Crystal  Space group  System  Theory  Remark  Work function [eV]
hexagonal LiV3Te4  No. 194  (10-10) surface plane  r2SCAN+rVV10  -  3.78
tetragonal BaY2O2  No. 139  (1 0 3) surface plane  r2SCAN+rVV10  -  2.77
Y2TeS  R3m  (11-20) surface, 4.0 Å film  HSE06  -  3.38
tetragonal Cu3SbTe4  No. 121  (1 0 2) surface plane  r2SCAN+rVV10  -  5.08
orthorhombic Y3InO  No. 40  (0 1 0) surface plane, top layer In, then 3 Y  r2SCAN+rVV10  -  3.81
MgIr4ZnGa2  P4/mmm  (100) surface, ending in MgIr2Ga over Ir2ZnGa  r2SCAN  -  4.67
orthorhombic HfPtZn  No. 63  (1 3 0) surface plane  PBEsol  -  4.28
alpha-Ta2C  No. 164  (01-11) surface plane  r2SCAN  -  4.46
trigonal Pu2TaRh9  No. 164  (0001) surface plane, 20.4 Å thick film  r2SCAN+D3(BJ)-ATM  -  3.96
monoclinic LaAsO  No. 11  (1 1 -1) surface plane  r2SCAN  -  3.76
trigonal Ni2Ga2Al  No. 164  (01-11) surface plane, ISPIN = 1  PBEsol  -  4.50
TiAl2  I41/amd  (001) surface  r2SCAN  -  4.32
rhombohedral MnFe2Ni2  No. 166  (0001) surface plane, 4.0 Å thick film  r2SCAN  -  3.63
orthorhombic YGe3  No. 63  (0 2 1) surface plane  LDA  -  4.66
orthorhombic AcAl3  No. 63  (1 5 0) surface plane  r2SCAN  -  3.74
SrNi2In2  -  (001)-oriented slab, about 10 Å thick, orientation given in the ordered crystal's axes, with tin in place of the outermost indium  mBEEF  -  4.63
Dy2CuGe6  Amm2  (011) surface, ending in half a plane of Ge over Dy, Ge and Ge  r2SCAN  -  3.81
monoclinic TiNi6Zn5  No. 10  (1 2 -2) surface plane, ISPIN = 1  r2SCAN  -  4.50
tetragonal LiTiPd6  No. 123  (2 0 1) surface plane  r2SCAN  -  4.55
orthorhombic Mo2CoB2  No. 71  (0 0 1) surface plane, top layer half a layer of Mo, then CoB2  r2SCAN  -  3.74
tetragonal Mg9InBi2  No. 123  (0 0 1) surface plane, top layer MgBi, then 2 Mg  r2SCAN  -  3.69
tetragonal SrV4N4  No. 87  (1 1 0) surface plane  r2SCAN  -  1.67
trigonal Ge2Te3  No. 162  (10-11) surface plane, top layer Te, then Ge  r2SCAN+rVV10  -  4.72
Ag8Ge  -  (100)-oriented slab, t ≈ 9 Å, outermost Ag atoms replaced with Li  r2SCAN  -  3.01
trigonal ordered HgTe0.2Se0.8  No. 156  (10-11) surface plane, top layer Se, then Hg and Se  r2SCAN+rVV10  -  5.72
tetragonal Hf4ZrC4  No. 87  (1 1 0) surface plane, top layer Zr, then HfC  r2SCAN  -  2.69
tetragonal Nb4NiSi  No. 124  (1 0 0) surface plane, top layer Nb, then Nb and Si  r2SCAN  -  3.83
orthorhombic SrPdIn  No. 62  (1 0 1) surface plane, top layer SrPd, then Sr  r2SCAN  -  2.71
YCr6Ge6  Amm2  (010) surface, ending in YCr2Ge2 over 2 Ge  r2SCAN  -  3.91
MnCd  Pm-3m  (110) surface  r2SCAN  -  4.24
HfCd  Cmcm  (010) surface  PBEsol  -  4.33
V2Te3  -  Bi substituting for Te (site 1 of 3) in a sheet, 5.56% Bi  r2SCAN+SOC  doubtful  4.61